Computed values

- diamond-cubic C, Zr_i diffusion, neutral: HSE (remark: r2SCAN's barrier changed by +0.37 eV from the smaller supercell to the larger, so it may not be converged in the cell's size; r2SCAN's value in the smaller cell, where this and the later corrections are taken, differs from the larger cell's by 0.34 eV) migration barrier (in all three dimensions) 3.29 eV
- 3C-SiC, Al_i diffusion, +3 charge state: r²SCAN migration barrier (in all three dimensions) 3.07 eV
- tetragonal SnO, He_i diffusion, neutral: HSE migration barrier (within the (0 0 1) plane) 0.49 eV
- YOF, Y migration by the vacancy mechanism, rhombohedral, charge -3: r²SCAN (remark: not checked against measurements) migration barrier (one hop, over the shortest distance, 3.58 Å) 3.31 eV
- wurtzite BeO, Cl_i diffusion, -1 charge state: HSE migration barrier (in all three dimensions) 2.00 eV
- θ-Al2O3, Fe_i diffusion, +3 charge state, unpaired electrons: 5: RPA+ on r2SCAN's orbitals (remark: this method missed its lab check) migration barrier (along [0 1 0]) 0.55 eV
- GaN, Pd_i diffusion, +2 charge state, unpaired electrons: 2: r²SCAN (remark: If the spin changes on the way, to 0 unpaired electrons, the barrier in r2SCAN could be as low as 0.41 eV; If the spin changes on the way, to 0 unpaired electrons, the barrier in HSE06 could be as low as 0.44 eV) migration barrier (within the (0 0 1) plane) 0.62 eV, upper bound on the migration barrier (in all three dimensions) 1.12 eV
- rutile TiO2, Be_i diffusion, +2 charge state: HSE migration barrier (along [0 0 1]) 0.53 eV
- ZnTe [F-43m], Li migration by the vacancy mechanism, zinc-blende, on Zn's site, paired with a vacancy of Zn, charge -3: r²SCAN (remark: The guest and the vacancy have formal charges of one sign, so they may repel, and be kept together only by the definition) migration barrier (in all three dimensions) 1.20 eV, top of the highest hop in which the guest moves 0.43 eV
- garnet Y3Al5O12, He_i diffusion, neutral: r²SCAN migration barrier (along [1 -1 1]) 1.14 eV, upper bound on the migration barrier (in all three dimensions) 1.39 eV
- zinc-blende ZnS, vacancy-mediated Se diffusion on the S sublattice, +2 charge state: r²SCAN migration barrier (in all three dimensions) 1.83 eV, top of the highest hop in which the guest moves 1.49 eV
- GaAs, Co_i diffusion, +1 charge state, unpaired electrons: 2: RPA+ on r2SCAN's orbitals (remark: The search reached its limit of time before it had tried every likely hop, so a lower path is likelier than usual) migration barrier (in all three dimensions) 0.55 eV
- ordered zinc-blende SiGe, Zn_i diffusion, +2 charge state: HSE migration barrier (in all three dimensions) 0.39 eV
- zinc-blende BAs, H_i diffusion, +1 charge state: RPA+ on r2SCAN's orbitals (remark: this method missed its lab check) migration barrier (in all three dimensions) 0.73 eV
- GaSb, Cu_i diffusion, +1 charge state: HSE migration barrier (in all three dimensions) 0.13 eV
- α-AgGaO2 [R-3m], Ag migration by the vacancy mechanism, charge: 1, path: the easiest: HSE06 on a learned potential's paths migration barrier 0.55 eV
- monoclinic HfO2, V_O migration, +2 charge state: CCSD(T) embedded in RPA+ (remark: not checked against measurements) migration barrier (one hop, over the shortest distance, 2.53 Å) 0.89 eV
- β-Si3N4, Ar_i diffusion, neutral: RPA+ on r2SCAN's orbitals (remark: this method missed its lab check) migration barrier (along [0 0 1]) 0.04 eV
- Ir [Fm-3m], Mn migration by the vacancy mechanism, fcc, on Ir's site, paired with a vacancy of Ir: r²SCAN migration barrier (in all three dimensions) 2.53 eV, top of the highest hop in which the guest moves 1.14 eV, activation energy of diffusion 4.20 eV, vacancy formation energy 1.58 eV, solute-vacancy binding energy (positive if they attract) -0.09 eV